| formula | symmetry | method | conventional cell volume (12 atoms) [Å³] |
|---|---|---|---|
| hexagonal InB2N3 | P63/m | r2SCAN+rVV10 | 131.5 |